[HSE06, as a correction to r2SCAN] (001) SnHf3O8 surface (P2, No. 3), against: InP: surface ionisation energy by HSE06 = 8.34 eV, surface electron affinity by HSE06 = 2.83 eV
[HSE06, as a correction to r2SCAN+rVV10] GeSi7C8 (P63mc), (11-20) surface, against: water: surface ionisation energy by HSE06 = 6.35 eV, surface electron affinity by HSE06 = 3.25 eV
[HSE06, as a correction to r2SCAN+rVV10] AgInTe2 (I-42d), (110) surface: surface ionisation energy by HSE06 = 5.41 eV, surface electron affinity by HSE06 at the most stable face = 4.29 eV
[HSE06, as a correction to r2SCAN+rVV10] (110) GaKTe2 surface (I-42d, No. 122) (remark: about 0.5 eV more on a face of like energy): surface ionisation energy by HSE06 = 4.95 eV, surface electron affinity by HSE06 = 2.82 eV
[HSE06, as a correction to r2SCAN+rVV10] (110) chalcopyrite SnBeAs2 surface: surface ionisation energy by HSE06 = 5.25 eV, surface electron affinity by HSE06 at the most stable face = 3.93 eV